formula & space group & functional & remark & result \\
\hline
Rb2NaTcO4 & I-4 & MACE-MPA-0 (machine-learned potential) & - & cell volume V (Z = 2) 311.7 Å³ \\
H1 S1 Tl1 & Cmc2$_1$, No. 36 & HSE06+D3 & - & cell volume V 255.4 Å³; number of formula units Z 4 \\
Ge3Si & P3m1 & Tersoff (force field) & - & cell volume V 175.5 Å³; number of formula units Z 2 \\
B2 Ba1 Ir1 Rh1 & I-4m2, No. 119 & PBEsol & - & cell volume V (10 atoms) 171.2 Å³; volume per atom 17.12 Å³ \\
Al1 Cu2 Ru1 & F-43m, No. 216 & PBE & - & cell volume V (16 atoms) 208.3 Å³ \\
Ag1 F4 La1 & P4/mmm, No. 123 & PBEsol & - & cell volume V (Z = 1) 93.50 Å³; volume per atom 15.58 Å³ \\
Al3 In1 N4 & P3m1, No. 156 & PET-MAD-S 1.6 (machine-learned potential) & - & cell volume V 93.19 Å³; number of formula units Z 1 \\
TaWS3Te & Cm & r²SCAN+D3(BJ) & - & cell volume V (12 atoms) 246.1 Å³ \\
VP & I41md & SOGGA11 & - & cell volume V (Z = 4) 112.7 Å³ \\
Pt3Al & I4/mcm & LAK & - & cell volume V (Z = 4) 245.0 Å³; volume per atom 15.31 Å³ \\
In2 Sc3 Sn1 & P4/mmm, No. 123 & PET-MAD-S 1.6 (machine-learned potential) & - & cell volume V 133.3 Å³; number of formula units Z 1 \\
aluminum niobate & P2/c, No. 13 & r²SCAN+D3(BJ) & - & cell volume V 119.4 Å³; number of formula units Z 2 \\
KSmF4 & Pnma & PBEsol & - & cell volume V (24 atoms) 347.1 Å³ \\
Ag4 Ba1 Pd2 & I4/mmm, No. 139 & HSE06 & - & cell volume V (Z = 2) 286.1 Å³; volume per atom 20.44 Å³ \\
FePt7N16 & R-3 & r2SCAN & - & cell volume V (hexagonal axes) 663.1 Å³; number of atoms in the cell 72; volume per atom 9.210 Å³ \\
Cr1 Ge1 Mn1 V1 & F-43m, No. 216 & SCAN & doubtful & cell volume V 194.6 Å³; number of atoms in the cell 16 \\